DFT results

* YSc3Hf2N6 [C2/m]: DFT (r2SCAN) real part of the relative permittivity at 633 nm -1.1, ε_2 at 633 nm 0.60
* SrSn2Sb [P4/mmm]: r2SCAN+rVV10 modulus of rigidity 20.9 GPa, modulus of elasticity 54.6 GPa, Poisson's ratio ν 0.31, D_calc 6.55 g/cm3, K 47.1 GPa, elastic anisotropy (universal index) 0.64
* Ti2TaPd8 [C2/m]: DFT (r2SCAN) real part of the relative permittivity at 633 nm 11, ε_2 at 633 nm 28
* LiAm5Se8 [I-4]: DFT (r2SCAN) nearest-neighbour bond length d(Li–Se) 2.89 angstrom, nearest-neighbour bond length d(Am–Se) 2.92 angstrom
* Ba3InSe4Br [I4/mcm], K_Ba center, Wyck. 8h, x/a = 0.15, y/b = 0.65, z/c = 0, allowed chemical potentials that minimize the defect's E_f: r2SCAN+rVV10 with HSE06 band edges (remark: further charges may be stable) E_f(q = +1, E_F = E_VBM) 0.08 eV, E_f(q = 0, E_F = E_VBM) 0.59 eV, E_f(q = -1, E_F = E_VBM) 1.24 eV
* Au2GeSe3 [Imm2]: DFT (PBEsol) volume 25 Å³/atom
* Cu2CrS4 [P-42m], +1% biaxial strain parallel to (001): r2SCAN+rVV10 volume 20 Å³/atom
* SrHfPt (103) surface [P4/nmm], Sr termination above HfPt: DFT (r2SCAN) mean in-plane tensile surface stress 0.8 N/m
* WPt5Zn4 [P4/mmm]: DFT (r2SCAN) density of states at the Fermi level with spin-orbit coupling 0.28 per eV per atom, E_coh with spin-orbit coupling 4.43 eV per atom
* ordered Mg0.25Cd0.5Zn0.25Se [I-4]: r2SCAN + spin-orbit coupling intrinsic a-axis thermopower at 900 K -677 uV/K, c-axis Seebeck coefficient α_c (undoped, T = 900 K) -668 uV/K
* C7H8N2O3S [P-1]: r2SCAN+rVV10 CBM effective mass 7.90 m_e
* HfTiInC [P63mc]: DFT (r2SCAN) (remark: metallic, and in good metals electrons carry most of the heat) bulk modulus divided by modulus of rigidity 1.34, compressional wave velocity 5.51 km s⁻¹, transverse sound velocity 3.37 km s⁻¹, mean sound speed 3.72 km s⁻¹, Debye temperature θ_D 437 K, κ_min 1.1 W/m-K
* Sr3LaMg8(PO4)8 (01-11) surface [P3]: DFT (r2SCAN) surface energy γ 0.6 J m-2
* C32H26N2O4 [P-1]: r2SCAN+rVV10 number of electrons in occupied 2p states per N atom 3.2, nitrogen 2p band centre (filled states only, valence band top at zero) -5.71 eV
* HfRu2P2 [I4/mmm]: DFT (r2SCAN) softest optical mode frequency at q = 0 (negative if unstable) 76.52 1/cm
* Ti4Rh3Pd2 [C2/m]: DFT (r2SCAN) mean imaginary part of the interband dielectric function from 800 to 2500 nm 47